## Ta2O5 [Pbam]
DFT-LDA results
volume of the conventional unit cell: 233.0 Å³
number of formula units Z: 2

## LiAg4F5 [I4/m, no. 87]
r2SCAN+D3(BJ)-ATM results
unit cell volume (Z = 2): 249.2 Å³

## Rh3Pd3In2Si [P-62m]
DFT (r2SCAN) results
unit-cell volume (Z = 1): 139.0 Å³

## Na3In3Ga2N6 [P-6, no. 174]
DFT-LDA results
volume of the conventional unit cell (14 atoms): 197.8 Å³
volume per atom: 14.13 Å³